First-principles data

* Sn2SeTe (Pmm2): PET-OMat-S (machine-learned potential) cell volume (4 atoms) 124.1 Å³
* LaLiCs2I6 (Fm-3m): SevenNet-0 (machine-learned potential) volume of the conventional unit cell (40 atoms) 1855 Å³
* Ga5AgSc3 (P-62m): r2SCAN+D3(BJ) cell volume 157.1 Å³, number of atoms in the cell 9
* NiFe3 (P4/nmm): r²SCAN unit cell volume 92.00 Å³, number of formula units Z 2, volume per atom 11.50 Å³
* Zn2Mg2LiP3 (Cm): r²SCAN volume of the unit cell (Z = 2) 297.3 Å³
* AuZrMg2 (P3): r²SCAN cell volume (Z = 20) 1622 Å³
* GaCdIO6 (P-31c): r²SCAN cell volume V (18 atoms) 217.8 Å³
* ZnRaPF (P4/nmm): HSE06 unit cell volume 173.9 Å³, number of atoms in the cell 8, volume per atom 21.74 Å³
* Tl2CuAgS4 (I-4): MACE-MPA-0 (machine-learned potential) cell volume (16 atoms) 393.0 Å³
* ZrSc3Sb2 (I4/mmm): PBEsol unit-cell volume 534.7 Å³, number of atoms in the cell 24
* Mg4NiSTe4 (I-4): PET-OMat-S (machine-learned potential) cell volume 602.9 Å³, number of atoms in the cell 20
* Na3VO4 (Pmn21): r2SCAN+rVV10 unit-cell volume (16 atoms) 230.7 Å³
* FeSi-type SnRh: r²SCAN unit-cell volume 137.1 Å³, number of atoms in the cell 8
* antiperovskite Mn4N (Pm-3m): r²SCAN (remark: doubtful) conventional cell volume 63.56 Å³, number of formula units Z 1
* CdNaCs2F6 (Fm-3m): N12 volume of the conventional unit cell (40 atoms) 715.0 Å³, volume per atom 17.88 Å³
* Li7Sn (Pm-3): r²SCAN volume of the unit cell 154.7 Å³, number of atoms in the cell 8
* Co6Al19 (C2/m): MS2 cell volume V 1419 Å³, number of formula units Z 4
* SnPbF4 (P2/c): r2SCAN+rVV10 cell volume V 385.4 Å³, number of atoms in the cell 24
* NiAs-type BaO (P63/mmc): B3LYP unit cell volume (Z = 2) 85.20 Å³
* Pb3Pt3ScLu2Li3 (Imm2): HSE06 conventional cell volume (Z = 2) 444.6 Å³
* hexagonal ZnTe (P63mc): bond-order (force field) unit cell volume (4 atoms) 109.7 Å³
* SnCdAs2 (R-3m): SevenNet-l3i5 (machine-learned potential) cell volume V (hexagonal axes, 12 atoms) 282.5 Å³
* Ga6P5As (Pmm2): MACE-MPA-0 (machine-learned potential) unit cell volume (12 atoms) 255.7 Å³
* AuTa5 (C2/m): EAM (force field) (remark: doubtful: it relaxed to a cell whose proportions differ from the given one's by over 8%) conventional cell volume (12 atoms) 219.4 Å³, volume per atom 18.29 Å³
* Sb2Se2Te (R-3m): PBE+D3(BJ) unit cell volume (hexagonal axes) 417.8 Å³, number of atoms in the cell 15
* GaKTe2 (I4/mcm): r²SCAN volume of the unit cell 522.1 Å³, number of atoms in the cell 16, volume per atom 32.63 Å³
* LiNiNbO4 (P4322): HSE06 conventional cell volume (28 atoms) 307.7 Å³, volume per atom 10.99 Å³
* Rh4YSm3 (Im-3m): PBEsol unit-cell volume 317.7 Å³, number of atoms in the cell 16, volume per atom 19.85 Å³
* VMoC (I-4m2): PBE cell volume V 143.9 Å³, number of atoms in the cell 12, volume per atom 11.99 Å³
* CuAl2Mo2 (I4mm): PBE conventional cell volume 146.8 Å³, number of formula units Z 2, volume per atom 14.68 Å³
* IrTaAs (Pnma): r²SCAN conventional cell volume 186.8 Å³, number of atoms in the cell 12
* SrHgHfZrO6 (Pc): r²SCAN cell volume 270.8 Å³, number of atoms in the cell 20, volume per atom 13.54 Å³